Task: estimate the r2SCANh result for MoNb11Sr8Tl4O39N [P1].
Answer: cell volume V (64 atoms) 935.7 Å³

Task: estimate the r2SCAN meta-GGA result for Ga3MnLa [I4mm].
Answer: cell volume 203.2 Å³ and number of atoms in the cell 10

Task: estimate the PET-OMat-S (machine-learned potential) result for Mg3P2 [Pn-3m].
Answer: volume of the conventional unit cell 218.0 Å³ and number of formula units Z 2

Q: What does r2SCAN+D3(BJ) give for Li2HfBr6 [P-31m]?
A: The unit cell volume (Z = 1) is 236.8 Å³.

Task: estimate the PBE+D3(BJ) result for SnWS2Te2 [Cm].
Answer: cell volume (Z = 4) 563.8 Å³

Q: What does GGA-PBEsol give for CaBaF4 [Cmcm]?
A: The unit cell volume is 444.1 Å³ and the number of formula units Z is 4.

Q: What does r2SCAN+D3(BJ) give for TiCdLiNaO4 [I-4]?
A: The unit cell volume (16 atoms) is 209.0 Å³ and the volume per atom is 13.06 Å³.

Q: What does r2SCAN meta-GGA give for BaTe2O6 [Cmcm]?
A: The cell volume V is 530.3 Å³ and the number of atoms in the cell is 36.